Calculated properties

KUS2 [R-3m] was studied in DFT-HSE06, where its calculated lowest direct bandgap equals 0.11 eV.
Na6IrO8 [P-1, #2] was studied in DFT-HSE06, where its calculated lowest direct bandgap equals 1.29 eV.